Mg2Hg3S2Te3 in R3m by MACE-MPA-0 (machine-learned potential) -> unit cell volume (hexagonal axes) 958.2 Å³, number of formula units Z 3, volume per atom 31.94 Å³